Calculated properties

compound, space group, system, theory, change in total magnetic moment of the cell on adding one N atom [μ_B]
intermetallic Sr5Al6, P-6m2, nitrogen interstitial defect, r²SCAN, 0.00